DFT results

According to r²SCANh, alpha-LiAlH4 (space group P21/c) (remark: the crystal is unstable) has a ΔE for H2 release of 0.09 eV per molecule.